| crystal | symmetry | functional | remark | result |
|---|---|---|---|---|
| intermetallic TaCoCuAl | Pmm2, #25 | optB86b-vdW | - | unit cell volume (Z = 1) 54.59 Å³ |
| intermetallic TiCrIrAl | F-43m, #216 | r2SCAN meta-GGA | - | unit cell volume (16 atoms) 224.8 Å³ |
| MoVN | P3m1 | WC | - | unit cell volume (Z = 1) 33.81 Å³ |
| Zr4N3 (zirconium nitride) | C2/m, #12 | r2SCAN meta-GGA | - | unit cell volume (14 atoms) 194.0 Å³ |
| AgGa2AsTe2 | I-4m2, #119 | PBE0+SOC | - | unit cell volume 335.9 Å³; number of formula units Z 2 |
| La3BiO7 (lanthanum bismuth oxide) | Cmcm, #63 | r2SCAN meta-GGA | - | unit cell volume 703.6 Å³; number of atoms in the cell 44 |
| C15 LaOs2 | Fd-3m | GGA-PBEsol | - | unit cell volume 449.6 Å³; number of formula units Z 8 |
| CoSnF6 | R-3 | GGA-PBEsol | - | unit cell volume (hexagonal axes) 326.3 Å³; number of formula units Z 3 |
| BeH2 (beryllium dihydride) | I-42d, #122 | BEEF-vdW | - | unit cell volume (Z = 4) 104.6 Å³; volume per atom 8.717 Å³ |
| Al8Ge (aluminum germanide) | I4/mmm, #139 | revTPSS | - | unit cell volume (Z = 2) 292.0 Å³ |
| ScMn2P2 (scandium manganese phosphide) | I4/mmm, #139 | r2SCAN meta-GGA | - | unit cell volume (10 atoms) 135.7 Å³ |
| Cd3Zn2S2Se3 | R3m | HSE06 hybrid DFT | - | unit cell volume (hexagonal axes) 756.2 Å³; number of formula units Z 3; volume per atom 25.21 Å³ |
| Ti6Ga4N (titanium gallium nitride) | C222_1, #20 | r2SCAN meta-GGA | - | unit cell volume (44 atoms) 643.3 Å³; volume per atom 14.62 Å³ |
| Cs2LiCdF6 | I4/mmm | SevenNet-0 (machine-learned potential) | - | unit cell volume 353.6 Å³; number of formula units Z 2; volume per atom 17.68 Å³ |
| monoclinic germanium monoarsenide | C2/m, #12 | HSEsol | - | unit cell volume 557.0 Å³; number of formula units Z 12 |
| NaLaSn2O6 (sodium lanthanum tin oxide) | R3, #146 | r2SCAN meta-GGA | doubtful | unit cell volume (hexagonal axes) 384.7 Å³; number of atoms in the cell 30 |
| Zr5C4N | R-3m, #166 | r2SCAN meta-GGA | - | unit cell volume (hexagonal axes) 387.0 Å³; number of formula units Z 3 |
| AlGa2P3 | P3m1 | PW91 | - | unit cell volume (Z = 1) 126.7 Å³ |
| Cs2GeSe3 | C2/m, #12 | r2SCAN+rVV10 | - | unit cell volume (Z = 4) 887.0 Å³; volume per atom 36.96 Å³ |
| SrAg2I4 (strontium silver iodide) | I422, #97 | r2SCAN+rVV10 | - | unit cell volume 484.5 Å³; number of formula units Z 2; volume per atom 34.61 Å³ |
| Hf6C5 (hafnium carbide) | C2/m, #12 | DFT-LDA | - | unit cell volume (Z = 2) 288.2 Å³ |
| RbVN2 (rubidium vanadium nitride) | Fd-3m, #227 | HSE03 | - | unit cell volume 554.8 Å³; number of formula units Z 8 |
| SnGe4Te5 | Immm | r2SCAN+rVV10 | - | unit cell volume 545.6 Å³; number of formula units Z 2 |
| NaLiH2 | P4/mmm | PBEsol+D3(BJ) | - | unit cell volume (4 atoms) 41.44 Å³ |
| La2YRu3Si6 (lanthanum yttrium ruthenium silicide) | C2/m, #12 | r2SCAN meta-GGA | - | unit cell volume 452.0 Å³; number of atoms in the cell 24 |
| CdGa5 | P-6m2 | PET-MAD-S 1.6 (machine-learned potential) | - | unit cell volume 112.3 Å³; number of formula units Z 1 |
| InSi2NbO8 | I-4m2 | GGA-PBEsol | - | unit cell volume 254.1 Å³; number of atoms in the cell 24 |
| RbIBr6 | R-3m | GGA-PBEsol | - | unit cell volume (hexagonal axes) 878.4 Å³; number of formula units Z 3 |
| Pb3HfTi2O9 | Cmm2 | SevenNet-0 (machine-learned potential) | - | unit cell volume (30 atoms) 413.8 Å³; volume per atom 13.79 Å³ |
| Cd2MgS3 (cadmium magnesium sulfide) | Cc, #9 | PET-OMat-S (machine-learned potential) | - | unit cell volume 601.9 Å³; number of atoms in the cell 24 |
| GaAl2P3 (gallium aluminum phosphide) | Cc, #9 | r2SCAN+rVV10 | - | unit cell volume (24 atoms) 487.2 Å³; volume per atom 20.30 Å³ |
| Al4Sb3As | R-3m, #166 | r2SCAN+SOC | - | unit cell volume (hexagonal axes) 531.2 Å³; number of formula units Z 3; volume per atom 22.13 Å³ |